| Compound | Space group | Case | Method | Result |
|---|---|---|---|---|
| La5CuIn4 | P4/mmm | - | r²SCAN | modulus of hydrostatic compression 49.1 GPa |
| Pd(NO3)2·2H2O | P21/c | - | r²SCAN+rVV10 | V/N 9.7 Å³/atom |
| Fm-3m Mg2Ge(111) on Fm-3m Rb2PtCl6(111) | - | - | r²SCAN+rVV10 | W_sep 0.622 J m-2; smallest cross-interface atomic separation 2.31 Å |
| Ca2Pt4Ga3Ge | P-4m2 | - | r²SCAN | ε_2 at 0.5 eV excluding the intraband (Drude) term 85; ε_2 at 0.75 eV excluding the intraband (Drude) term 52; ε_2 at 1 eV excluding the intraband (Drude) term 49; ε_2 at 1.25 eV excluding the intraband (Drude) term 44; ε_2 at 1.5 eV excluding the intraband (Drude) term 32; ε_2 at 2 eV excluding the intraband (Drude) term 16 |
| Ni4CaO8 | R-3m | Se_O (site 1 of 2), substitution level 1/16 | HSE | computed width of the largest electronic gap close to E_F 1.303 eV; computed energy gap between occupied and unoccupied states 1.303 eV; total spin moment per cell 4 μ_B; largest local spin magnetic moment μ_spin 1.701 μ_B |
| Sc3Ag2 | P4/mmm | - | r²SCAN | electron count per formula unit in the interstitial region 0.22 |
| CsIF | I4/mmm | - | HSE | computed direct band gap 3.169 eV; VRH shear modulus G 6.10 GPa; polycrystalline Young's modulus (Hill) 16.40 GPa; elastic stiffness coefficient c11 23.14 GPa; elastic stiffness coefficient c12 8.98 GPa; elastic stiffness coefficient c13 14.06 GPa |
| β-Mn-type Mo3Al2C(110) covered by body-centered cubic Na(110) | - | - | r²SCAN+rVV10 | W_sep 1.29 J m-2; smallest cross-interface atomic separation 2.48 Å; ΔΦ (Na relative to Mo3Al2C) -1.48 eV |